DFT results

TiMnC [P-62m]
functional: DFT (r2SCAN)
interband ε2 (3 eV): 29
interband ε2 (5 eV): 10

ScMgCu [P-62m]
functional: DFT (r2SCAN)
interband ε2 (3 eV): 6.4
interband ε2 (5 eV): 6.1

CaRhPd2B [P4/mmm]
functional: DFT (r2SCAN)
interband ε2 (3 eV): 9.6
interband ε2 (5 eV): 4.3

SmZn [Pm-3m]
functional: DFT (r2SCAN)
interband ε2 (3 eV): 13
interband ε2 (5 eV): 4.4

La2PdAgZn4 [Amm2]
functional: DFT (r2SCAN)
interband ε2 (3 eV): 11
interband ε2 (5 eV): 5.9

Ca4ZrPd5 [P4/mmm]
functional: DFT (r2SCAN)
interband ε2 (0.5 eV): 46
interband ε2 (0.75 eV): 69
interband ε2 (1 eV): 54
interband ε2 (1.25 eV): 29
interband ε2 (1.5 eV): 16
interband ε2 (2 eV): 8.8

URh2Ge2 [I4/mmm]
functional: DFT (r2SCAN)
interband ε2 (3 eV): 11
interband ε2 (5 eV): 8.8

PtAg4 [R-3m]
functional: DFT (r2SCAN)
interband ε2 (0.5 eV): 72
interband ε2 (0.75 eV): 42
interband ε2 (1 eV): 24
interband ε2 (1.25 eV): 12
interband ε2 (1.5 eV): 7.5
interband ε2 (2 eV): 6.2

Sc5Au4Ga [P4/mmm]
functional: DFT (r2SCAN)
interband ε2 (0.5 eV): 89
interband ε2 (0.75 eV): 30
interband ε2 (1 eV): 17
interband ε2 (1.25 eV): 14
interband ε2 (1.5 eV): 13
interband ε2 (2 eV): 10

BaZnGa2Ge [Imm2]
functional: DFT (r2SCAN)
interband ε2 (0.5 eV): 60
interband ε2 (0.75 eV): 31
interband ε2 (1 eV): 22
interband ε2 (1.25 eV): 22
interband ε2 (1.5 eV): 25
interband ε2 (2 eV): 24

CrFe2AlC [P4/mmm]
functional: DFT (r2SCAN)
interband ε2 (0.5 eV): 40
interband ε2 (0.75 eV): 37
interband ε2 (1 eV): 26
interband ε2 (1.25 eV): 24
interband ε2 (1.5 eV): 21
interband ε2 (2 eV): 17

Nb2VGe2 [P4/mbm]
functional: DFT (r2SCAN)
interband ε2 (0.5 eV): 63
interband ε2 (0.75 eV): 58
interband ε2 (1 eV): 44
interband ε2 (1.25 eV): 34
interband ε2 (1.5 eV): 27
interband ε2 (2 eV): 20

CaAu4Al2 [I4/mmm]
functional: DFT (r2SCAN)
interband ε2 (3 eV): 10
interband ε2 (5 eV): 5.2

ZrPd5Zn [P4/mmm]
functional: DFT (r2SCAN)
interband ε2 (3 eV): 16
interband ε2 (5 eV): 7.7

La2NiSb2 [P6_3/mmc]
functional: r²SCAN+rVV10
interband ε2 (0.5 eV): 2.8
interband ε2 (0.75 eV): 12
interband ε2 (1 eV): 25
interband ε2 (1.25 eV): 17
interband ε2 (1.5 eV): 11
interband ε2 (2 eV): 15

La2YScP4 [P2/m]
functional: DFT (r2SCAN)
interband ε2 (3 eV): 9.4
interband ε2 (5 eV): 8.1

CaRhGa2 [Pnma]
functional: DFT (r2SCAN)
interband ε2 (0.5 eV): 38
interband ε2 (0.75 eV): 40
interband ε2 (1 eV): 35
interband ε2 (1.25 eV): 30
interband ε2 (1.5 eV): 24
interband ε2 (2 eV): 20

SrCu3Al5 [Cmcm]
functional: DFT (r2SCAN)
interband ε2 (3 eV): 16
interband ε2 (5 eV): 4.6

Y3Rh2Ir7 [R-3m]
functional: DFT (r2SCAN)
interband ε2 (0.5 eV): 99
interband ε2 (0.75 eV): 61
interband ε2 (1 eV): 55
interband ε2 (1.25 eV): 55
interband ε2 (1.5 eV): 47
interband ε2 (2 eV): 29

YScAg2 [P4/mmm]
functional: DFT (r2SCAN)
interband ε2 (0.5 eV): 86
interband ε2 (0.75 eV): 45
interband ε2 (1 eV): 15
interband ε2 (1.25 eV): 8.6
interband ε2 (1.5 eV): 7.8
interband ε2 (2 eV): 6.8

Lu2NS [P6_3/mmc]
functional: DFT (r2SCAN)
interband ε2 (0.5 eV): 0.80
interband ε2 (0.75 eV): 0.08
interband ε2 (1 eV): 0.47
interband ε2 (1.25 eV): 1.5
interband ε2 (1.5 eV): 4.0
interband ε2 (2 eV): 7.3

SrCa2ScSe4 [P2/m]
functional: r²SCAN+rVV10
interband ε2 (0.5 eV): 0.41
interband ε2 (0.75 eV): 0.25
interband ε2 (1 eV): 0.53
interband ε2 (1.25 eV): 3.0
interband ε2 (1.5 eV): 1.8
interband ε2 (2 eV): 0.92

D022-ScAl3 [I4/mmm]
functional: DFT (r2SCAN)
interband ε2 (0.5 eV): 31
interband ε2 (0.75 eV): 28
interband ε2 (1 eV): 29
interband ε2 (1.25 eV): 23
interband ε2 (1.5 eV): 15
interband ε2 (2 eV): 15

TiCu2Zn3 [P6_3/mmc]
functional: DFT (r2SCAN)
interband ε2 (3 eV): 17
interband ε2 (5 eV): 8.6